Computed values

tetragonal YRu2Si2 (I4/mmm, no. 139)
functional: r²SCAN+rVV10
magnetic moment: 0.00 μB per formula unit

MgZnV2F10 (C2)
functional: DFT (LDA)
remark: another spin order may be lower
magnetic moment per formula unit: 4.00 μB

Fe2P-type Pd2Si
functional: vdW-DF3-opt2
net magnetic moment per formula unit: 0.00 μB

monoclinic WRh3As5 (P21, no. 4)
functional: r²SCAN+rVV10
net moment: 0.00 μB per formula unit